Computed values

compound & symmetry & functional & remark & energy of the lowest plasmon for the best-conducting or the mean polarisation [eV] \\
\hline
fcc Ni & - & r2SCAN, for the best-conducting or the mean polarisation & - & 5.11 \\
ThCo$_{2}$Sn$_{2}$ & P4/nmm, tetragonal & r2SCAN, for the best-conducting or the mean polarisation & above a zero of ε1 at 0.83 eV that is too damped to count & 14.71 \\
Y8AuP3S4 & R-3m & r2SCAN, for the best-conducting or the mean polarisation & above a zero of ε1 at 1.86 eV that is too damped to count & 16.64 \\